DFT results

formula  space group  case  functional  remark  result
Sn2Se  P63/mmc  -  HISS  -  softest optical mode frequency at q = 0 (negative if unstable) -70.92 cm⁻¹
stannite copper cadmium tin selenide  I-42m  -  CHGNet 0.3.0 (machine-learned potential)  -  softest optical mode frequency at q = 0 (negative if unstable) 23.78 cm⁻¹
Cs2MoF5  P4/mmm  biaxial ε_∥ = +1.5%, (001) plane  r2SCAN meta-GGA  not the ground state  softest optical mode frequency at q = 0 (negative if unstable) 42.12 cm⁻¹
L12 Pt3Ge  -  -  rev-vdW-DF2  -  softest optical mode frequency at q = 0 (negative if unstable) 54.27 cm⁻¹
AuBO2  Cc  -  r2SCAN meta-GGA  -  softest optical mode frequency at q = 0 (negative if unstable) 78.22 cm⁻¹; one-third of the trace of the high-frequency dielectric tensor 4.180; mean long-wavelength refractive index 2.045
Mo2Si3C5  R3m  -  DFT (PBEsol)  -  softest optical mode frequency at q = 0 (negative if unstable) 71.22 cm⁻¹
MgAg2Cu  I4/mmm  -2.4% biaxial strain in the (110) plane  DFT (PBEsol)  -  softest optical mode frequency at q = 0 (negative if unstable) 98.99 cm⁻¹
Sr2TeBr2  R-3m  +0.75% uniaxial strain along [0001]  r2SCAN+D3(BJ)  -  softest optical mode frequency at q = 0 (negative if unstable) 54.43 cm⁻¹
HfFeGa5  P4/mmm  -  DFT (PBEsol)  -  softest optical mode frequency at q = 0 (negative if unstable) 98.90 cm⁻¹
Sr2Ni3  P-3m1  -  HSE06 hybrid DFT  -  softest optical mode frequency at q = 0 (negative if unstable) 47.69 cm⁻¹
MgPdZn2  P4/mmm  -  DFT (PBEsol)  -  softest optical mode frequency at q = 0 (negative if unstable) 118.5 cm⁻¹; basal-plane ρ_e-ph at 300 K 5.966 μΩ-cm; phonon-induced electrical resistivity in the c direction at 300 K 7.715 μΩ-cm; electron-phonon mass enhancement parameter λ 0.360; mean free path l_e of conduction electrons at 300 K 13.71 nm
Ba2SrPbPt2O6  Cm  biaxial ε_∥ = -0.8%, (010) plane  DFT (PBEsol)  -  softest optical mode frequency at q = 0 (negative if unstable) 34.72 cm⁻¹
ordered Pd2In0.5Ga0.5Al2  C2/m  at 9 gigapascals  MACE-MPA-0 (machine-learned potential)  -  softest optical mode frequency at q = 0 (negative if unstable) 44.52 cm⁻¹
Ta3Se  Pm-3n  -  DFT-LDA  -  softest optical mode frequency at q = 0 (negative if unstable) 84.66 cm⁻¹
ordered Ir2NiAl0.5In2.5  I4/mmm  -  HSE06 hybrid DFT  -  softest optical mode frequency at q = 0 (negative if unstable) 69.23 cm⁻¹
ordered Ge0.375Si0.625  R3m  uniaxial [0001] strain of +1.6%  DFT-LDA  -  softest optical mode frequency at q = 0 (negative if unstable) 62.59 cm⁻¹
ordered Ga0.25Al0.75N  P-43m  -  r2SCAN meta-GGA  -  softest optical mode frequency at q = 0 (negative if unstable) 247.1 cm⁻¹; average κ_L at 300 K 127.7 W/m·K; Tr(κ_L)/3 at 300 K with zero isotopic mass variance 134.2 W/m·K
RbLaSe2  P-3m1  -  r2SCAN meta-GGA  doubtful: the result may have an error that comes from the set-up or the analysis  softest optical mode frequency at q = 0 (negative if unstable) 33.60 cm⁻¹
TaPd2Ni  I4/mmm  -  EAM (force field)  doubtful: it relaxed to a cell whose proportions differ from the given one's by over 8%  softest optical mode frequency at q = 0 (negative if unstable) 108.5 cm⁻¹
HfTa  Fd-3m  constrained to the HfW lattice  HISS  -  softest optical mode frequency at q = 0 (negative if unstable) -78.46 cm⁻¹
YPt  P63/mmc  -  r2SCAN meta-GGA  -  softest optical mode frequency at q = 0 (negative if unstable) 104.2 cm⁻¹
ordered MgSe0.5Te0.5  R3m  biaxial ε_∥ = -2.4%, (0001) plane  DFT (PBEsol)  -  softest optical mode frequency at q = 0 (negative if unstable) 39.74 cm⁻¹
TaRuIrCu  Pmmm  -  PET-OMat-S (machine-learned potential)  -  softest optical mode frequency at q = 0 (negative if unstable) 102.8 cm⁻¹
AgNi2AlO4  I-42m  -  PET-OMat-S (machine-learned potential)  -  softest optical mode frequency at q = 0 (negative if unstable) 69.89 cm⁻¹